PBE gives Lu2ScNi2 (P4/mbm) a cell volume V (Z = 2) of 196.0 Å³.
PET-OMat-S (machine-learned potential) predicts that tantalum arsenide (P63/mmc) has a cell volume V (4 atoms) of 70.14 Å³.
r²SCAN gives LiPt3BeZn (P3m1) a cell volume V (Z = 1) of 75.78 Å³ and a volume per atom of 12.63 Å³.
PBEsol predicts that CoGaGe (F-43m) has a cell volume V (Z = 4) of 173.0 Å³ and a volume per atom of 14.41 Å³.
r²SCAN predicts that InMo (Pm-3m) has a cell volume V (2 atoms) of 35.62 Å³.
PBEsol gives In5BP6 (C2/m) a cell volume V (Z = 2) of 460.8 Å³ and a volume per atom of 19.20 Å³.
r²SCAN predicts that Hf2CN (I41/amd) has a cell volume V (16 atoms) of 191.4 Å³ and a volume per atom of 11.96 Å³.
HSE06 gives ordered Ta0.5Nb0.5N (Pmma) a cell volume V (8 atoms) of 83.77 Å³ and a volume per atom of 10.47 Å³.
r²SCAN predicts that MgHf23C12N12 (Pm) has a cell volume V of 577.4 Å³ and a number of formula units Z of 1.
CHGNet 0.3.0 (machine-learned potential) predicts that ordered CoGe0.5Si0.5 (P21) has a cell volume V of 93.08 Å³ and a number of atoms in the cell of 8.
HSE06 predicts that HfRh2Ga (I4/mmm) has a cell volume V (Z = 2) of 122.0 Å³.
MACE-MPA-0 (machine-learned potential) predicts that In3AlP2Sb2 (Pm) has a cell volume V of 231.0 Å³ and a number of formula units Z of 1.
PBEsol predicts that D022 niobium trialuminide (I4/mmm) has a cell volume V of 125.3 Å³ and a number of atoms in the cell of 8.
SCAN gives L12 Pd3Fe a cell volume V (Z = 1) of 56.75 Å³ and a volume per atom of 14.19 Å³.
r²SCAN gives Cu5Zn4Al (P4/m) a cell volume V of 125.2 Å³, a number of atoms in the cell of 10 and a volume per atom of 12.52 Å³.
PET-OMat-S (machine-learned potential) predicts that BaSrMn2O6 (P-6m2) (remark: not the ground state) has a cell volume V (10 atoms) of 137.6 Å³ and a volume per atom of 13.76 Å³.